Simulation summary

Q: What does PBEsol, with the gap widened to HSE06's give for β-GaN?
A: The optical dielectric constant ε∞ with the gap opened to match HSE06 is 5.1 and the total (electronic + ionic) dielectric constant with the gap shifted to that of HSE06 is 9.5.

Task: estimate the PBEsol, with the gap widened to HSE06's result for CsNdSb4O12 (space group P-31m) (carriers: electrons) (remark: 4f levels left out).
Answer: optical dielectric constant ε∞ with the gap opened to match HSE06 3.0 and total (electronic + ionic) dielectric constant with the gap shifted to that of HSE06 9.6